Simulation summary

* TmNiBi in No. 216: r2SCAN (remark: without LO-TO splitting) highest zone-center phonon 172 cm-1
* SrCuZrS3 in Cmcm: r2SCAN mean spins with what they induce (Zr) 0.46 μB
* L12 NbZn3 in Pm-3m: r2SCAN electron phonon coupling lambda 0.19, three lowest branches share of lambda 30 %, superconducting temperature 0.00 K, superconducting temperature anisotropic 0.00 K, Sommerfeld coefficient with phonon enhancement 3.6 mJ/(K² mol of formula units), states of both spins at Fermi level 0.32 per eV per atom
* PdPt9Cu2 in P4/mmm: r2SCAN states at the Fermi level 0.89 per eV per atom